Calculations on CuSrSi<sub>4</sub>O<sub>10</sub> [P4/ncc] with r²SCAN and HSE06 yield a maximum polar LO phonon wavenumber of 1294 cm^-1.
With DFT-r2SCAN, we obtain for O3-ScNaO<sub>2</sub> [R-3m] a maximum polar LO phonon wavenumber of 659 cm^-1.